Calculated properties

r2SCAN + SOC run on Ca2MgSbN [P4/mmm] (remark: The undoped crystal's own electrons and holes change the coefficient by 10 μV/K or more up to 10¹⁹ per cm³ at 300 K, up to 10¹⁹ at 600 K and up to 10²⁰ at 900 K, and the second set's often at heavier doping and lower temperature too. Those values hang on the gap, and on giving electrons and holes the same relaxation time. r2SCAN usually makes a gap too narrow. HSE06 gives these bands a gap of 0.05 eV) finished: ratio of electrical conductivity to relaxation time at 300 K without doping = 0.80 ×10¹⁸ per Ω m s, ratio of electrical conductivity to relaxation time at 600 K without doping = 2.6 ×10¹⁸ per Ω m s, ratio of electrical conductivity to relaxation time at 900 K without doping = 4.6 ×10¹⁸ per Ω m s
HSE06 run on Nb₃V₃C₅N [P4/mmm] finished: calculated bandgap energy = 0.00 eV
r2SCAN+U run on CaTiF₅ [C2/c], Ca–Ti antisite pair, charge: 0 finished: formation energy of a close antisite pair = 1.70 eV
HSE06 + SOC run on wurtzite GaP, holes finished: largest ratio of power factor to scattering time at 600 K with a thermopower of at least 100 μV/K in magnitude = 20 ×10¹⁰ W/(m K² s)
r2SCAN+rVV10 run on HgZnTe₂ [I4̄2d] finished: atomic volume = 31.1 Å3/atom
GGA-PBEsol run on Sc₆CoNi₃Zn₂ [I4mm] finished: lowest optical-branch frequency at the BZ center (negative for an imaginary mode) = 80.45 cm⁻¹
GGA-PBEsol run on Ca3Pt4Si2 [C2/m] finished: K_0 = 99 GPa
r²SCAN run on Al₂SbAs [Cmmm], 3:3 superlattice finished: formation energy from the elements = -0.34 eV/atom
r²SCAN run on Zr₂Pt₂GaBi [I4̄2d] finished: shear modulus of elasticity = 59.0 GPa, E = 155 GPa, Poisson's ratio = 0.31, theoretical density = 11 g/cm³, inverse volume compressibility = 136 GPa, universal elastic anisotropy index = 0.11
HSE06 run on Ba3P14 [P21/c], (010) surface, ending in half a plane of Ba over P, from the bulk band edges finished: surface ionisation energy = 4.36 eV
r²SCAN run on TiV₂N [P4/nmm], (101)-oriented surface, terminated by TiV over N finished: electron work function = 3.65 eV
r2SCAN+rVV10 shifted to the HSE06 gap run on CH8AsN3O4 [P21/c] finished: refractive index in the long-wavelength limit = 1.61, ε_∞ = 2.58, n at 589 nm = 1.62, Δn (long-wavelength limit) = 0.086, Δn at 589 nm = 0.091, ν_d = 54